{"compound": "Mg2SrP2", "space_group": "P-3m1", "method": "Meep, on r2SCAN with the gap of HSE06", "wire-grid polarizer extinction ratio at 248 nm [dB]": 44.0, "wire-grid polarizer transmittance at 248 nm [%]": 39}